{"compound": "tetragonal Al4W", "space_group": "I4/m", "method": "MACE-MPA-0 (machine-learned potential)", "unit-cell volume [Å³]": 146.0, "number of atoms in the cell": 10}
{"compound": "tetragonal Ga2Zr2La", "space_group": "I4/mmm", "method": "r²SCAN", "conventional cell volume (10 atoms) [Å³]": 237.6, "volume per atom [Å³]": 23.76}
{"compound": "Ta4Nb3", "space_group": "I4/mmm", "method": "PET-OMat-S (machine-learned potential)", "unit cell volume (Z = 2) [Å³]": 255.7, "volume per atom [Å³]": 18.27}
{"compound": "Mg4ZnS5", "space_group": "R3m", "method": "optB88-vdW", "unit-cell volume (hexagonal axes) [Å³]": 686.4, "number of atoms in the cell": 30}